Computed values

According to r2SCAN+D3, glassy antimony-tellurium-selenium (19 at.% Sb, 40.5 at.% Te and 40.5 at.% Se) (remark: a learned potential made the glass) has a per-atom formation energy of -0.014 eV per atom.
According to r2SCAN+D3, glassy silicon-arsenic-tellurium-sulfur (5 at.% Si, 27 at.% As, 12.2 at.% Te and 55.8 at.% S) (remark: a learned potential made the glass) has a per-atom formation energy of -0.120 eV per atom.
According to r2SCAN+D3, glassy germanium-silicon-tellurium-selenium (18 at.% Ge, 16 at.% Si, 46.9 at.% Te and 19.1 at.% Se) (remark: a learned potential made the glass) has a per-atom formation energy of -0.062 eV per atom.
According to r²SCAN, glassy Si₂₉.₆Ta₆.₅O₄₀.₉N₂₃ (remark: a learned potential made the glass) has a per-atom formation energy of -2.111 eV per atom.
At the r2SCAN+D3 level, glassy germanium-selenium-sulfur (39 at.% Ge, 24.4 at.% Se and 36.6 at.% S) (remark: a learned potential made the glass) shows a per-atom formation energy of -0.234 eV per atom.
At the r2SCAN+D3 level, glassy germanium-antimony-tellurium-selenium (30 at.% Ge, 9 at.% Sb, 29.3 at.% Te and 31.7 at.% Se) (remark: a learned potential made the glass) shows a per-atom formation energy of -0.075 eV per atom.